{"compound": "film of tetragonal SnO2(110) on tetragonal TeO2(101)", "method": "r²SCAN+rVV10 with HSE06 band edges", "VBO (SnO2 relative to TeO2) [eV]": -1.10, "CBO (SnO2 relative to TeO2) [eV]": -2.37}
{"compound": "film of half-Heusler TmNiSb(110) on tetragonal AgAlSe2(101)", "method": "r²SCAN+rVV10 with HSE06 band edges", "remark": "4f levels left out", "VBO (TmNiSb relative to AgAlSe2) [eV]": 1.43, "CBO (TmNiSb relative to AgAlSe2) [eV]": -0.50}
{"compound": "F-43m ZnS(110) on F-43m BeS(110)", "method": "r²SCAN+rVV10 with HSE06 band edges", "VBO (ZnS relative to BeS) [eV]": 0.125, "CBO (ZnS relative to BeS) [eV]": -0.549}
{"compound": "film of rhombohedral GaF3(10-14) on orthorhombic Sr2Nb2O7(010)", "method": "r²SCAN+rVV10 with HSE06 band edges", "VBO (GaF3 relative to Sr2Nb2O7) [eV]": -2.46, "CBO (GaF3 relative to Sr2Nb2O7) [eV]": 1.25}
{"compound": "film of α-Li3N(11-20) on tetragonal BaTiO3(100), lattice match 2", "method": "r²SCAN+rVV10 with HSE06 band edges", "VBO (Li3N relative to BaTiO3) [eV]": 2.20, "CBO (Li3N relative to BaTiO3) [eV]": 0.921}
{"compound": "film of anti-Ruddlesden-Popper Ca4P2O(001) on cubic KCl(100)", "method": "r²SCAN+rVV10 with HSE06 band edges", "VBO (Ca4P2O relative to KCl) [eV]": 4.28, "CBO (Ca4P2O relative to KCl) [eV]": -0.278}
{"compound": "film of cubic GaP(110) on cubic Ge(110), lattice match 3", "method": "r²SCAN+rVV10 with HSE06 band edges", "VBO (GaP relative to Ge) [eV]": -1.12, "CBO (GaP relative to Ge) [eV]": 0.423, "lab value": "the interface of Ge with GaP: valence band offset = 0.8 eV (in size, (110) face, amorphous Ge on GaP(110), photoemission), conduction band offset = 0.77 eV (in size, (110) face, amorphous Ge on GaP(110), photoemission)"}
{"compound": "Pnma SrH2(100) on F-43m ZnS(110)", "method": "r²SCAN+rVV10 with HSE06 band edges", "VBO (SrH2 relative to ZnS) [eV]": -0.658, "CBO (SrH2 relative to ZnS) [eV]": 0.149}
{"compound": "film of cubic InAs(110) on tetragonal InGaSb2(100) [zincblende (110)]", "method": "r²SCAN+rVV10 with HSE06 band edges", "VBO (InAs relative to InGaSb2) [eV]": -0.642, "CBO (InAs relative to InGaSb2) [eV]": -0.464}
{"compound": "film of orthorhombic AlTaO4(010) on orthorhombic ScAlN2(110) [wurtzite (10-10)]", "method": "r²SCAN+rVV10 with HSE06 band edges", "VBO (AlTaO4 relative to ScAlN2) [eV]": -2.21, "CBO (AlTaO4 relative to ScAlN2) [eV]": -1.44}
{"compound": "film of hexagonal AlN(11-20) on monoclinic ScAl3N4(010) [wurtzite (11-20)]", "method": "r²SCAN+rVV10 with HSE06 band edges", "VBO (AlN relative to ScAl3N4) [eV]": -0.105, "CBO (AlN relative to ScAl3N4) [eV]": 0.499}
{"compound": "I41/amd TbAsO4(100) on I4/mmm La2O2Te(101)", "method": "r²SCAN+rVV10 with HSE06 band edges", "remark": "4f levels left out", "VBO (TbAsO4 relative to La2O2Te) [eV]": -4.53, "CBO (TbAsO4 relative to La2O2Te) [eV]": -1.14}